Calculated properties

According to PBEsol, B4P3N in Cm has a unit-cell volume (16 atoms) of 161.7 Å³.
At the MS2 level, CsCl-type CsAu shows a unit-cell volume (Z = 1) of 76.98 Å³.
At the r2SCAN level, Zn2InAlAs2S2 in P21 shows a unit-cell volume of 360.2 Å³ and a number of formula units Z of 2.
According to PET-OMat-S (machine-learned potential), Ti2Ta4CN5 in P3m1 has a unit-cell volume (Z = 1) of 128.6 Å³.
According to r2SCAN+U+rVV10, Na2Co5O10 in P-1 has a unit-cell volume (Z = 1) of 186.5 Å³.
According to MACE-MPA-0 (machine-learned potential), Ti3Mo3Ge2Si in P-62m has a unit-cell volume of 140.3 Å³ and a number of atoms in the cell of 9.
According to PET-OMAD-S (machine-learned potential), α-Sn has a unit-cell volume (8 atoms) of 278.3 Å³ and a volume per atom of 34.79 Å³.
According to PET-OMat-S (machine-learned potential), Heusler FeCo2In in Fm-3m has a unit-cell volume of 213.0 Å³, a number of atoms in the cell of 16 and a volume per atom of 13.32 Å³.
At the HSE06+D3 level, PI3 in P63 shows a unit-cell volume (Z = 2) of 298.0 Å³.
At the PET-OMat-S (machine-learned potential) level, TaAs2 in P6422 shows a unit-cell volume of 153.3 Å³, a number of atoms in the cell of 9 and a volume per atom of 17.03 Å³.
At the LDA level, Cd6SSe2Te3 in Pmm2 shows a unit-cell volume (Z = 1) of 358.3 Å³ and a volume per atom of 29.86 Å³.
According to r2SCAN, ordered LiSr0.25Ca0.75AlN2 in P1 has a unit-cell volume of 234.6 Å³ and a number of atoms in the cell of 20.
At the HSE06 level, Cd2AsN3 in Cmc21 shows a unit-cell volume of 337.2 Å³ and a number of atoms in the cell of 24.
According to PET-OMat-S (machine-learned potential), Ba2AuP in Fm-3m has a unit-cell volume (Z = 4) of 503.7 Å³ and a volume per atom of 31.48 Å³.
According to r2SCAN, MgRhIn4 in I4/mcm has a unit-cell volume of 519.4 Å³, a number of formula units Z of 4 and a volume per atom of 21.64 Å³.
According to PET-OMAD-S (machine-learned potential), ordered Hf0.5Ti0.5O2 in I-4m2 has a unit-cell volume (12 atoms) of 150.7 Å³.
At the PBEsol level, Cs2HfBr4I2 in I4/mmm shows a unit-cell volume (Z = 2) of 679.4 Å³ and a volume per atom of 37.75 Å³.
According to PET-MAD-S 1.6 (machine-learned potential), Re3Ir in I4/mmm has a unit-cell volume of 116.1 Å³ and a number of formula units Z of 2.
According to r2SCAN, NaPd2Si2 in I4/mmm has a unit-cell volume of 169.4 Å³ and a number of formula units Z of 2.
At the r2SCAN level, Y4ON3 in I4/mmm shows a unit-cell volume (Z = 2) of 230.4 Å³.
At the PBEsol level, PdNi3Ge4 in Pm shows a unit-cell volume (Z = 1) of 110.4 Å³.
According to WC, ScAlO3 in R-3c has a unit-cell volume (hexagonal axes, 30 atoms) of 283.7 Å³.
At the r2SCAN level, EuZnAsF in P4/nmm shows a unit-cell volume (8 atoms) of 148.7 Å³.
At the PET-OMat-S (machine-learned potential) level, Ga4NAsSb2 in P3m1 shows a unit-cell volume (8 atoms) of 190.0 Å³ and a volume per atom of 23.74 Å³.
At the rev-vdW-DF2 level, TaPdAl in I4mm shows a unit-cell volume (6 atoms) of 93.49 Å³ and a volume per atom of 15.58 Å³.
At the r2SCAN level, Ba2Ti3TaAs4O2 in Cmmm shows a unit-cell volume of 491.0 Å³ and a number of formula units Z of 2.
According to r2SCAN, K2HfF4Cl2 in C2/m has a unit-cell volume (18 atoms) of 367.9 Å³.
According to r2SCAN, Ta3TcS6 in P6322 has a unit-cell volume of 346.2 Å³, a number of atoms in the cell of 20 and a volume per atom of 17.31 Å³.
According to rigid-ion Morse (force field), ordered ZnSn0.5Ge0.5O3 in R3 has a unit-cell volume (hexagonal axes, 30 atoms) of 313.4 Å³.
At the MS2 level, Ta3In in P4/mmm shows a unit-cell volume (Z = 1) of 73.49 Å³.
At the SevenNet-0 (machine-learned potential) level, La2YIrO7 in Ama2 shows a unit-cell volume (Z = 4) of 626.1 Å³.
According to PBEsol, TiIrGe in F-43m has a unit-cell volume (12 atoms) of 204.7 Å³.